As1 In1 Te1 Zn1 in Pmn2_1
functional: r²SCAN+rVV10
cell volume (Z = 2): 225.0 Å³

PtSO4 in P42/m
functional: DFT-r2SCAN
cell volume (Z = 2): 164.9 Å³
volume per atom: 13.74 Å³

Fe1 Sn1 U1 in P-62m
functional: DFT-r2SCAN
remark: doubtful
cell volume: 181.3 Å³
number of formula units Z: 3

Al2 Ca1 Se4 in Cccm
functional: DFT-r2SCAN
cell volume (28 atoms): 711.8 Å³
volume per atom: 25.42 Å³

Bi3 Pd2 Sr1 Y1 in P2_1/m
functional: DFT-r2SCAN
cell volume (Z = 6): 1152 Å³

In4 Sb2 Se1 Sn1 in C2
functional: DFT-r2SCAN
cell volume (Z = 2): 548.5 Å³

potassium hexafluoromanganate in P6_3mc
functional: DFT-r2SCAN
cell volume (18 atoms): 257.4 Å³

Li9 Sn4 in P6_3/mmc
functional: DFT-PBE
cell volume: 499.7 Å³
number of formula units Z: 2
volume per atom: 19.22 Å³

SnO2 in P3221
functional: PBE+U
cell volume (Z = 3): 164.8 Å³

orthorhombic Y2Mo3O12 in Pbcn
functional: DFT-r2SCAN
cell volume (Z = 4): 1419 Å³

K2Tl10U3O15 in C2/m
functional: DFT-r2SCAN
cell volume: 1186 Å³
number of formula units Z: 2

Lu1 P3 Y1 Zr1 in Cmcm
functional: r²SCAN+SOC
cell volume (24 atoms): 493.4 Å³

Ag2 Cu1 Sc3 Se6 in P-31m
functional: DFT (LDA)
cell volume (12 atoms): 236.8 Å³

Al4 As4 Cd1 S1 in R3m
functional: DFT-r2SCAN
cell volume (hexagonal axes, Z = 3): 697.2 Å³
volume per atom: 23.24 Å³

titania in Pnma
functional: DFT-r2SCAN
cell volume (12 atoms): 198.8 Å³

4H-zinc(II) sulfide
functional: vdW-DF-C09
cell volume: 158.1 Å³
number of formula units Z: 4
volume per atom: 19.77 Å³

F2 H1 Sc1 in P4/mmm
functional: SevenNet-l3i5 (machine-learned potential)
cell volume: 67.41 Å³
number of atoms in the cell: 4

Hf2TiO6 in I41/a
functional: DFT-r2SCAN
cell volume (Z = 8): 776.9 Å³
volume per atom: 10.79 Å³

Cd1 Ge1 O4 Zn1 in P2/m
functional: MACE-MPA-0 (machine-learned potential)
cell volume: 156.7 Å³
number of formula units Z: 2

Na2TlCl5 in I4mm
functional: DFT (LDA)
cell volume (16 atoms): 522.3 Å³

Sr11EuBi12Cu12S36 in Pm
functional: r²SCANh
cell volume: 1617 Å³
number of formula units Z: 1
volume per atom: 22.46 Å³

Ag18 Au1 Hg3 In6 in P6_3/m
functional: DFT-r2SCAN
cell volume (56 atoms): 1051 Å³

CaO in Pm-3m
functional: SCAN+rVV10
cell volume: 24.47 Å³
number of formula units Z: 1
volume per atom: 12.23 Å³

CaLa3Al6Th2O18 in C2
functional: DFT-r2SCAN
cell volume: 645.6 Å³
number of atoms in the cell: 60
volume per atom: 10.76 Å³